Simulation summary

Q: What does r2SCAN and r2SCAN+rVV10 give for MgHg2S3 [#36] (remark: signs depend on the cell's orientation)?
A: The bare electronic contribution to r33 is -2.90 pm/V, the bare electronic contribution to r23 is 1.83 pm/V, the bare electronic contribution to r42 is 1.80 pm/V, the bare electronic contribution to r51 is 1.46 pm/V and the bare electronic contribution to r13 is 1.49 pm/V.

Task: estimate the r2SCAN meta-GGA result for TlCd(NO2)3 [#146] (remark: signs depend on the cell's orientation).
Answer: bare electronic contribution to r33 3.05 pm/V, bare electronic contribution to r11 0.54 pm/V, bare electronic contribution to r13 1.01 pm/V, bare electronic contribution to r51 1.00 pm/V, bare electronic contribution to r41 0.00 pm/V and bare electronic contribution to r22 -0.06 pm/V